Simulation summary

r²SCAN run on alpha-cesium monoantimonide finished: shear modulus μ = 5 GPa, modulus of elasticity in tension = 13 GPa
r2SCAN+rVV10 run on SrCaTeSe in R3m finished: shear modulus μ = 28.7 GPa, modulus of elasticity in tension = 70.7 GPa, ν = 0.23, theoretical density = 4.46 g cm⁻³, bulk modulus (K) = 43.9 GPa, universal anisotropy index (5G_V/G_R + K_V/K_R − 6) = 0.58
r²SCAN run on fcc La in Fm-3m finished: shear modulus μ = 10.8 GPa, modulus of elasticity in tension = 28.0 GPa, ν = 0.30, theoretical density = 6.25 g cm⁻³, bulk modulus (K) = 22.8 GPa, universal anisotropy index (5G_V/G_R + K_V/K_R − 6) = 0.76; vs observed: Poisson's ratio = 0.28 (fcc, polycrystal, derived from measured elastic moduli), density = 6.15 g/cm³ (fcc, 293 K), bulk modulus = 23.1 GPa (fcc); La (dhcp, P63/mmc): shear modulus = 14.9 GPa; La (hexagonal, P63/mmc): Young's modulus = 38.4 GPa (298 K)
r2SCAN+U run on Cr2VMoO6 in R3 finished: shear modulus μ = 89.0 GPa, modulus of elasticity in tension = 235 GPa, ν = 0.32, theoretical density = 5.55 g cm⁻³, bulk modulus (K) = 221 GPa, universal anisotropy index (5G_V/G_R + K_V/K_R − 6) = 0.25
r²SCAN run on V4Mo3Ru in Pmmm finished: shear modulus μ = 101 GPa, modulus of elasticity in tension = 267 GPa, ν = 0.32, theoretical density = 8.76 g cm⁻³, bulk modulus (K) = 247 GPa, universal anisotropy index (5G_V/G_R + K_V/K_R − 6) = 0.54
r²SCAN run on Zr2Ni3Al5 in Cmc21 finished: shear modulus μ = 73.0 GPa, modulus of elasticity in tension = 186 GPa, ν = 0.27, theoretical density = 5.43 g cm⁻³, bulk modulus (K) = 136 GPa, universal anisotropy index (5G_V/G_R + K_V/K_R − 6) = 0.35
r2SCAN+U run on LuV2O6 in P-1 finished: shear modulus μ = 67.7 GPa, modulus of elasticity in tension = 168 GPa, ν = 0.25, theoretical density = 5.89 g cm⁻³, bulk modulus (K) = 105 GPa, universal anisotropy index (5G_V/G_R + K_V/K_R − 6) = 0.67
r²SCAN run on BiZrTaO6 in P-31c finished: shear modulus μ = 68.3 GPa, modulus of elasticity in tension = 177 GPa, ν = 0.30, theoretical density = 7.71 g cm⁻³, bulk modulus (K) = 136 GPa, universal anisotropy index (5G_V/G_R + K_V/K_R − 6) = 0.66
r²SCAN run on BaGeF in R-3m finished: shear modulus μ = 29.2 GPa, modulus of elasticity in tension = 74.0 GPa, ν = 0.27, theoretical density = 5.29 g cm⁻³, bulk modulus (K) = 52.6 GPa, universal anisotropy index (5G_V/G_R + K_V/K_R − 6) = 0.43
r²SCAN run on MgZrCuZn in F-43m finished: shear modulus μ = 53.8 GPa, modulus of elasticity in tension = 137 GPa, ν = 0.27, theoretical density = 6.09 g cm⁻³, bulk modulus (K) = 100 GPa, universal anisotropy index (5G_V/G_R + K_V/K_R − 6) = 0.79
r²SCAN run on Ca5Au4In in P4/mmm finished: shear modulus μ = 23.1 GPa, modulus of elasticity in tension = 60.2 GPa, ν = 0.30, theoretical density = 7.50 g cm⁻³, bulk modulus (K) = 51.3 GPa, universal anisotropy index (5G_V/G_R + K_V/K_R − 6) = 0.27
r²SCAN run on Ti2MnCoPt2Al2 in P-4m2 finished: shear modulus μ = 102 GPa, modulus of elasticity in tension = 262 GPa, ν = 0.28, theoretical density = 9.84 g cm⁻³, bulk modulus (K) = 195 GPa, universal anisotropy index (5G_V/G_R + K_V/K_R − 6) = 0.35
r2SCAN+rVV10 run on HgCdAsBr in Pmma finished: shear modulus μ = 9.3 GPa, modulus of elasticity in tension = 25.1 GPa, ν = 0.35, theoretical density = 6.38 g cm⁻³, bulk modulus (K) = 22.6 GPa, universal anisotropy index (5G_V/G_R + K_V/K_R − 6) = 1.0
r²SCAN run on HoIr in Pm-3m finished: shear modulus μ = 47 GPa
r²SCAN run on Sc2PtSi in Amm2 finished: shear modulus μ = 49.6 GPa, modulus of elasticity in tension = 130 GPa, ν = 0.31, theoretical density = 6.99 g cm⁻³, bulk modulus (K) = 111 GPa, universal anisotropy index (5G_V/G_R + K_V/K_R − 6) = 2.0
r²SCAN run on Mg6SnO8 in Fm-3m finished: shear modulus μ = 101 GPa, modulus of elasticity in tension = 244 GPa, ν = 0.21, theoretical density = 4.19 g cm⁻³, bulk modulus (K) = 139 GPa, universal anisotropy index (5G_V/G_R + K_V/K_R − 6) = 0.30
r²SCAN run on Pd3SnO8 in P21/c finished: shear modulus μ = 95 GPa, modulus of elasticity in tension = 245 GPa
GGA-PBEsol run on Sc5Si9 in Amm2 finished: shear modulus μ = 59 GPa, modulus of elasticity in tension = 148 GPa
r²SCAN run on RhIr2Te6 in C2/m finished: shear modulus μ = 49.5 GPa, modulus of elasticity in tension = 126 GPa, ν = 0.27, theoretical density = 9.53 g cm⁻³, bulk modulus (K) = 84.8 GPa, universal anisotropy index (5G_V/G_R + K_V/K_R − 6) = 0.62
r²SCAN run on La3Co2Ga3 in C2/m finished: shear modulus μ = 31.5 GPa, modulus of elasticity in tension = 81.6 GPa, ν = 0.29, theoretical density = 7.06 g cm⁻³, bulk modulus (K) = 64.1 GPa, universal anisotropy index (5G_V/G_R + K_V/K_R − 6) = 3.0
r2SCAN+rVV10 run on MnHfTe4 in P2/m finished: shear modulus μ = 13.8 GPa, modulus of elasticity in tension = 35.9 GPa, ν = 0.30, theoretical density = 7.12 g cm⁻³, bulk modulus (K) = 27.1 GPa, universal anisotropy index (5G_V/G_R + K_V/K_R − 6) = 2.2
r2SCAN+U run on TbNi(SO4)(OH)3 in Pnma finished: shear modulus μ = 43.0 GPa, modulus of elasticity in tension = 110 GPa, ν = 0.28, theoretical density = 4.65 g cm⁻³, bulk modulus (K) = 82.4 GPa, universal anisotropy index (5G_V/G_R + K_V/K_R − 6) = 0.08
r²SCAN run on Sm2GeO2(BO3)2 in C2/c finished: shear modulus μ = 50 GPa, modulus of elasticity in tension = 127 GPa
r²SCAN run on NaHg2 in P6/mmm finished: shear modulus μ = 11.7 GPa, modulus of elasticity in tension = 30.8 GPa, ν = 0.32, theoretical density = 9.67 g cm⁻³, bulk modulus (K) = 28.0 GPa, universal anisotropy index (5G_V/G_R + K_V/K_R − 6) = 0.60; vs observed: density = 9.96 g/cm³ (modified AlB2 type, X-ray density from lattice parameters)
r²SCAN run on half-Heusler lithium zinc arsenide finished: shear modulus μ = 46.9 GPa, modulus of elasticity in tension = 112 GPa, ν = 0.19, theoretical density = 4.75 g cm⁻³, bulk modulus (K) = 61.1 GPa, universal anisotropy index (5G_V/G_R + K_V/K_R − 6) = 0.07; vs observed: density = 4.58 g/cm³ (zincblende)
r2SCAN+rVV10 run on LiTe3 in Im-3m finished: shear modulus μ = 22 GPa, modulus of elasticity in tension = 58 GPa
r²SCAN run on Li2PbSiO4 in I-42m finished: shear modulus μ = 22 GPa, modulus of elasticity in tension = 60 GPa
r²SCAN run on Ti4CuSi4 in C2/m finished: shear modulus μ = 100 GPa, modulus of elasticity in tension = 248 GPa, ν = 0.23, theoretical density = 4.68 g cm⁻³, bulk modulus (K) = 156 GPa, universal anisotropy index (5G_V/G_R + K_V/K_R − 6) = 0.25
r²SCAN run on Mo2Mn21C6 in Fm-3m finished: shear modulus μ = 114 GPa, modulus of elasticity in tension = 275 GPa, ν = 0.20, theoretical density = 7.70 g cm⁻³, bulk modulus (K) = 154 GPa, universal anisotropy index (5G_V/G_R + K_V/K_R − 6) = 0.01
r²SCAN run on CoGa2 in P4/mmm finished: shear modulus μ = 72 GPa, modulus of elasticity in tension = 184 GPa
r²SCAN run on Zr4GaSn in P4/mcc finished: shear modulus μ = 67.9 GPa, modulus of elasticity in tension = 169 GPa, ν = 0.24, theoretical density = 7.07 g cm⁻³, bulk modulus (K) = 109 GPa, universal anisotropy index (5G_V/G_R + K_V/K_R − 6) = 0.31
r2SCAN+rVV10 run on Sc2SbTe in P63/mmc finished: shear modulus μ = 43 GPa, modulus of elasticity in tension = 107 GPa